We ran optB88-vdW on Mg4Ag3Ga in P4/mmm (remark: doubtful) and found that its D(E) averaged from about 0.4 eV below to about 0.4 eV above E_F is 0.277 states/eV per atom.

We ran BEEF-vdW on Sn substituting for Ta (next to 5 Si, 2 Ta and 8 V) in Ta3NbV6Si6 in Amm2 (1 in 6) and found that its D(E) averaged from about 0.4 eV below to about 0.4 eV above E_F is 0.777 states/eV per atom.

When W substituting for Ta in TaRuPt2 in P4/mmm (1 in 8) is calculated with DFT (r2SCAN), the D(E) averaged from about 0.4 eV below to about 0.4 eV above E_F is 0.514 states/eV per atom.

When Ni3Sb (nickel antimonide) in I4/mmm, #139 is calculated with DFT (PBEsol), the D(E) averaged from about 0.4 eV below to about 0.4 eV above E_F is 0.845 states/eV per atom.